Computed values

| Compound | Space group | Functional | Result |
|---|---|---|---|
| RhMoTa2 | P4/mmm, tetragonal | r²SCAN | DOS at the Fermi level (SOC included) 0.64 per eV per atom |
| PtZr6As2 | P-62m, hexagonal | r²SCAN | DOS at the Fermi level (SOC included) 0.62 per eV per atom |
| Pd2Ir3La | P6/mmm, hexagonal | r²SCAN | DOS at the Fermi level (SOC included) 0.77 per eV per atom |
| Ca2Pt4GeAs3 | P-4m2 | r²SCAN | DOS at the Fermi level (SOC included) 0.56 per eV per atom |
| Al5Ni2Hf | I4/mmm, tetragonal | r²SCAN | DOS at the Fermi level (SOC included) 0.28 per eV per atom; cohesive energy Ec including the spin-orbit interaction 4.72 eV/atom |
| InY4Te3 | Cmmm, orthorhombic | r²SCAN+rVV10 | DOS at the Fermi level (SOC included) 0.39 per eV per atom |
| BiAu7Ba2 | P-4m2, tetragonal | r²SCAN | DOS at the Fermi level (SOC included) 0.29 per eV per atom |
| ZrPd2Te3 | P2_1/m, monoclinic | r²SCAN+rVV10 | DOS at the Fermi level (SOC included) 0.65 per eV per atom |